DFT results

Within r²SCAN, Sc<sub>2</sub>BiO [P4/nmm] is found to have an energy above the ground-state hull of 52 meV/atom, an E<sub>coh</sub> per atom of 5.30 eV per atom, a density of states at the Fermi level of 0.46 per eV per atom, a bare electronic specific heat coefficient γ of 4.32 mJ/(mol K²), a crystal density of 6.97 g/cm^3 and a formation energy per atom including spin-orbit coupling of -1.986 eV per atom.
Within r²SCAN+U, YMoO<sub>3</sub> [Pnma] is found to have a phonon entropy at 50 K of 7.0 J/(mol K), a phonon entropy at 100 K of 26.0 J/(mol K), a phonon entropy at 200 K of 67.5 J/(mol K), a phonon entropy at 298 K of 103.5 J/(mol K), a phonon entropy at 600 K of 180.0 J/(mol K) and a phonon entropy at 1000 K of 241.0 J/(mol K).
KFeAs [P4/nmm] was studied in PBEsol+DMFT, where its electronic specific heat coefficient equals 8.919 mJ/(mol K²).
Ca<sub>3</sub>Sc<sub>2</sub>(SeO<sub>3</sub>)<sub>6</sub> [R-3c] was studied in r²SCAN, where its phonon entropy at 50 K equals 49 J/(mol K), its phonon entropy at 100 K equals 171 J/(mol K), its phonon entropy at 200 K equals 418 J/(mol K), its phonon entropy at 298 K equals 618 J/(mol K), its phonon entropy at 600 K equals 1050 J/(mol K) and its phonon entropy at 1000 K equals 1401 J/(mol K).
TlCePdSe3 [P21/m] was studied in r²SCAN+rVV10, where its energy above the ground-state hull equals 102 meV/atom, its E<sub>coh</sub> per atom equals 4.29 eV per atom, its density of states at the Fermi level equals 0.27 per eV per atom, its bare electronic specific heat coefficient γ equals 3.78 mJ/(mol K²), its crystal density equals 6.89 g/cm^3 and its formation energy per atom including spin-orbit coupling equals -1.062 eV per atom.
Hf<sub>3</sub>MnAl<sub>3</sub>Si<sub>2</sub> [P-62m] was studied in r²SCAN, where its energy above the ground-state hull equals 94 meV/atom, its E<sub>coh</sub> per atom equals 5.25 eV per atom, its density of states at the Fermi level equals 0.39 per eV per atom, its bare electronic specific heat coefficient γ equals 8.37 mJ/(mol K²), its crystal density equals 8.27 g/cm^3 and its formation energy per atom including spin-orbit coupling equals -0.533 eV per atom.
Within r²SCAN, Ca<sub>2</sub>Ir<sub>4</sub>AlSi<sub>3</sub> [P-4m2] is found to have an energy above the ground-state hull of 26 meV/atom, an E<sub>coh</sub> per atom of 6.01 eV per atom, a density of states at the Fermi level of 0.36 per eV per atom, a bare electronic specific heat coefficient γ of 8.5 mJ/(mol K²), a crystal density of 9.42 g/cm^3 and a formation energy per atom including spin-orbit coupling of -0.959 eV per atom.
Within r²SCAN, Ba<sub>2</sub>Sb<sub>2</sub>O<sub>5</sub> [P2<sub>1</sub>/c] is found to have a heat capacity at constant volume (50 K) of 62.1 J/(mol K), a heat capacity at constant volume (100 K) of 117.0 J/(mol K), a heat capacity at constant volume (200 K) of 169.2 J/(mol K), a heat capacity at constant volume (298 K) of 192.6 J/(mol K), a heat capacity at constant volume (600 K) of 215.1 J/(mol K) and a heat capacity at constant volume (1000 K) of 220.5 J/(mol K).
Within r²SCAN, ScIr2Si2 [P4/nmm] is found to have an energy above the ground-state hull of 26 meV/atom, an E<sub>coh</sub> per atom of 6.55 eV per atom, a density of states at the Fermi level of 0.44 per eV per atom, a bare electronic specific heat coefficient γ of 5.15 mJ/(mol K²), a crystal density of 10.2 g/cm^3 and a formation energy per atom including spin-orbit coupling of -1.020 eV per atom.
Within r²SCAN, a-Co–Nb–Hf (68 at.% Co, 18 at.% Nb and 14 at.% Hf) (remark: a learned potential made the glass; some cells are partly ordered) is found to have a S<sub>vib</sub> at T = 300 K of 4.01 k_B per atom and a ZPVE of 31.6 meV/atom.
CaMn<sub>3</sub>O<sub>6</sub> [Cmc2<sub>1</sub>] was studied in r²SCAN+U, where its energy above the ground-state hull equals 112 meV/atom, its density of states at the Fermi level equals 0.13 per eV per atom, its bare electronic specific heat coefficient γ equals 3.1 mJ/(mol K²) and its crystal density equals 4.35 g/cm^3.
Within GGA-PBEsol, TaMoRuPt [Pmmm] is found to have a lowest optical phonon frequency at Γ (imaginary shown as negative) of 116.4 cm⁻¹, a mean linear expansion coefficient α at 300 K of 6.959 ppm/K, a thermodynamic Grüneisen parameter γ<sub>th</sub> at 300 K of 2.277, a heat capacity C<sub>p</sub> at 300 K of 98.52 J/(mol K) and an entropy at 298.15 K of 140.04 J/(mol K).